TaAu (#123)
functional: LDA
conventional cell volume: 33.41 Å³
number of formula units Z: 1

Sr2Rh5InSi2 (P4/mbm)
functional: r²SCAN
conventional cell volume (Z = 2): 351.0 Å³

SrTlSeI (#160)
functional: r2SCAN+rVV10
conventional cell volume (hexagonal axes): 437.6 Å³
number of atoms in the cell: 12
volume per atom: 36.47 Å³

LaSb2 (Cmce)
functional: PET-OMAD-S (machine-learned potential)
conventional cell volume: 707.7 Å³
number of formula units Z: 8
volume per atom: 29.49 Å³

Pd4Ru2Sc3Zr3 (#139)
functional: SevenNet-l3i5 (machine-learned potential)
conventional cell volume: 436.4 Å³
number of formula units Z: 2

RuNiCo2Si8 (#123)
functional: PET-OMat-S (machine-learned potential)
conventional cell volume: 163.4 Å³
number of atoms in the cell: 12

SrRbAs (#129)
functional: r2SCAN+rVV10
conventional cell volume: 232.8 Å³
number of atoms in the cell: 6
volume per atom: 38.80 Å³

W4S5Se3 (#156)
functional: GFN1-xTB (tight binding)
conventional cell volume: 212.0 Å³
number of formula units Z: 1

Ga2InB3N3P3 (#157)
functional: r²SCAN
conventional cell volume (12 atoms): 149.3 Å³

WTa2N5 (#12)
functional: r²SCAN
conventional cell volume: 401.0 Å³
number of atoms in the cell: 32

Zn3AuSc3Si2 (#189)
functional: PET-MAD-S 1.6 (machine-learned potential)
conventional cell volume: 152.2 Å³
number of formula units Z: 1

KAgO (I4/mmm)
functional: r2SCAN+rVV10
conventional cell volume: 514.1 Å³
number of formula units Z: 8

PdTaHg (#129)
functional: GGA-PBEsol
conventional cell volume (6 atoms): 106.0 Å³

Ta7O19B (#6)
functional: r²SCAN
conventional cell volume: 365.3 Å³
number of atoms in the cell: 27

CuCoAl2 (#123)
functional: GGA-PBEsol
conventional cell volume: 48.47 Å³
number of formula units Z: 1

cubic CaSiO3 perovskite (Pm-3m)
functional: optPBE-vdW
conventional cell volume: 47.10 Å³
number of formula units Z: 1